Simulation summary

According to hybrid DFT (HSE06), the (010) surface of SrPt2InSb in P21/m (4.5 Å film) (remark: doubtful: it includes the strain energy of another functional's geometry) has an E_surf of 0.7 J m-2.
According to DFT (r2SCAN), Y5RuCu4 (110) in P4/mmm (film thickness 9.6 Å) has an E_surf of 1.2 J m-2.
According to r2SCAN+rVV10, V2O5 (001) in C2/m has an E_surf of 0.1 J m-2.
At the DFT (r2SCAN) level, the (01-14) surface of Pt2Ga3 in P-3m1 shows an E_surf of 0.9 J m-2.
According to DFT (r2SCAN), Sc2Nb3Ge4 (100) in Pnma (top layer 2 Sc, then Ge) has an E_surf of 2.0 J m-2.
According to DFT (r2SCAN), TaNbW2 (110) in Fm-3m (film thickness 11.3 Å) has an E_surf of 3.0 J m-2.
According to DFT (r2SCAN), the (001) surface of VNbO4 in I41/a (12.6 Å film) (remark: doubtful: the cells may differ in a second way, such as a distortion that only some of them made, so their differences needn't come from the stated change) has an E_surf of 0.5 J m-2.
At the DFT (r2SCAN) level, the (101) surface of anti-Ruddlesden–Popper Ca4As2O in I4/mmm (ending in half a plane of CaO over Ca) shows an E_surf of 0.8 J m-2.
At the DFT-PBEsol level, the (110) surface of Y3Au2Zn3 in Cmcm (8.1 Å film) shows an E_surf of 1.4 J m-2.
According to r2SCAN+rVV10, the (210) surface of AgInS2 in Pna21 has an E_surf of 0.6 J m-2.
At the DFT (r2SCAN) level, the (011) surface of K4PbO4 in P-1 shows an E_surf of 0.4 J m-2.
According to r2SCAN+rVV10, the (110) surface of Al2TeSe4 in I4/m (ending in half a plane of Te over Se) has an E_surf of 0.4 J m-2.